Simulation summary

1. β-Ga2O3/β-AlIn0.5Ga0.5O3 on β-Al0.25Ga1.75O3(010): a dielectric-dependent hybrid with spin–orbit coupling (remark: this method failed a lab check: barrier for holes) hole barrier from the first layer into the second 0.027 eV
2. AlP0.8125Sb0.1875/GaAs on GaAs(001): HSE06 with spin–orbit coupling hole barrier from the first layer into the second -0.448 eV, calculated first layer's gap 1.522 eV, calculated second layer's gap 1.304 eV
3. In₀.₁₂₅Al₀.₈₇₅P₀.₈₁₂₅Sb₀.₁₈₇₅/Ge heterostructure (substrate: GaAs(110)): HSE06 with spin–orbit coupling hole barrier from the first layer into the second -1.098 eV, calculated first layer's gap 1.743 eV, calculated second layer's gap 0.711 eV
4. InSb₀.₁₂₅As₀.₈₇₅/ZnTe heterostructure (substrate: InAs(110)): HSE06 with spin–orbit coupling hole barrier from the first layer into the second 0.305 eV, calculated first layer's gap 0.151 eV, calculated second layer's gap 1.990 eV
5. In₀.₃₁₂₅Ga₀.₆₈₇₅As₀.₂₅P₀.₇₅/Ga₀.₆₈₇₅In₀.₃₁₂₅P heterostructure (substrate: GaAs₀.₂₅P₀.₇₅(110)): HSE06 with spin–orbit coupling hole barrier from the first layer into the second 0.228 eV, calculated first layer's gap 1.612 eV, calculated second layer's gap 1.898 eV
6. BaSnO₃/LaInO₃ heterostructure (substrate: LaInO₃(001)): a dielectric-dependent hybrid with spin–orbit coupling hole barrier from the first layer into the second -0.551 eV, calculated first layer's gap 3.041 eV, calculated second layer's gap 4.780 eV
7. Al0.5Ga0.5N/Al0.6875Ga0.3125N on GaN(0001): HSE06 with spin–orbit coupling (remark: this method failed a lab check: barrier for holes) hole barrier from the first layer into the second 0.074 eV
8. LaAl0.25Sc0.75O3/CaZrO3 on CaZrO3(001): a dielectric-dependent hybrid with spin–orbit coupling hole barrier from the first layer into the second 0.538 eV, calculated first layer's gap 6.267 eV, calculated second layer's gap 6.155 eV
9. SrSnO₃/SrSn₀.₇₅Hf₀.₂₅O₃ heterostructure (substrate: Sr₀.₅Pb₀.₅HfO₃(001)): a dielectric-dependent hybrid with spin–orbit coupling hole barrier from the first layer into the second -0.00306 eV, calculated first layer's gap 4.06 eV, calculated second layer's gap 5.12 eV
10. β-Ga₁.₇₅In₀.₂₅O₃/β-Al₁.₂₅In₀.₅Ga₀.₂₅O₃ heterostructure (substrate: β-Ga₂O₃(010)): a dielectric-dependent hybrid with spin–orbit coupling (remark: this method failed a lab check: barrier for holes) hole barrier from the first layer into the second 0.114 eV
11. KTaO₃/Ba₀.₅Sr₀.₅Hf₀.₇₅Ti₀.₂₅O₃ heterostructure (substrate: KTaO₃(001)): a dielectric-dependent hybrid with spin–orbit coupling hole barrier from the first layer into the second 0.129 eV, calculated first layer's gap 3.775 eV, calculated second layer's gap 4.690 eV
12. GaN/In₀.₁₂₅Al₀.₇₅Ga₀.₁₂₅N heterostructure (substrate: GaN(0001)): HSE06 with spin–orbit coupling (remark: this method failed a lab check: barrier for holes) hole barrier from the first layer into the second 0.368 eV